First-principles data

With r²SCAN, we obtain for rhombohedral Li₃SrMnN₃ (R-3) a mean vibrational wavenumber of the Li sublattice of 419 cm⁻¹, a mean vibrational wavenumber of the Sr sublattice of 134 cm⁻¹, a mean vibrational wavenumber of the Mn sublattice of 318 cm⁻¹ and a mean vibrational wavenumber of the N sublattice of 453 cm⁻¹.